Calculated properties

With PET-OMat-S (machine-learned potential), we obtain for cubic boron monoarsenide in No. 216 (+2.4% biaxial strain in the (001) plane) a strain energy per atom of 13.26 meV per atom and a mean in-plane stress (negative in compression) of 6.186 GPa.
With SevenNet-0+D3(BJ) (machine-learned potential), we obtain for GaAl3N4 in No. 121 (-4.5% biaxial strain in the (100) plane, other dimensions held) a strain energy per atom of 64.42 meV per atom and a mean in-plane stress (negative in compression) of -23.55 GPa.
Calculations on Si2GeN4 in P1 (+1% uniaxial strain along [010], other dimensions held) with PET-OMat-S (machine-learned potential) yield a strain energy per atom of 1.171 meV per atom and a longitudinal stress in uniaxial tension (+) or compression (−) of 3.365 GPa.
Calculations on cubic dilithium sulfide (+4.5% shear strain between [110] and [001]) with SCAN yield a strain energy per atom of 3.535 meV per atom and a tangential stress of 1.603 GPa.
Calculations on α-calcium difluoride (+1.5% biaxial strain in the (001) plane) with PBEsol yield a strain energy per atom of 2.862 meV per atom and a mean in-plane stress (negative in compression) of 2.672 GPa.
With PBE, we obtain for gallium monophosphide (-1% biaxial strain in the (001) plane) a strain energy per atom of 1.929 meV per atom and a mean in-plane stress (negative in compression) of -1.385 GPa.
With PET-OMat-S (machine-learned potential), we obtain for La2NiO4 in No. 69 (+1.5% shear strain between [110] and [001]) a strain energy per atom of 0.618 meV per atom and a tangential stress of 0.975 GPa.
Calculations on kesterite copper zinc tin sulphide (+2% biaxial strain in the (001) plane, other dimensions held) with PBE+D3(BJ) yield a strain energy per atom of 7.441 meV per atom and a mean in-plane stress (negative in compression) of 3.084 GPa.
With LCBOP (force field), we obtain for cubic diamond (carbon) (+3.6% biaxial strain in the (001) plane) a strain energy per atom of 47.48 meV per atom and a mean in-plane stress (negative in compression) of 34.11 GPa.
With LDA, we obtain for SnGeSi4 in No. 119 (+1.5% biaxial strain in the (001) plane) a strain energy per atom of 4.409 meV per atom and a mean in-plane stress (negative in compression) of 2.120 GPa.
With PBEsol, we obtain for MgHgSe2 in No. 160 (+1% biaxial strain in the (10-10) plane) a strain energy per atom of 1.060 meV per atom and a mean in-plane stress (negative in compression) of 0.602 GPa.
Calculations on β-sodium azide (+1.6% biaxial strain in the (0001) plane) with LDA yield a strain energy per atom of 0.929 meV per atom and a mean in-plane stress (negative in compression) of 0.671 GPa.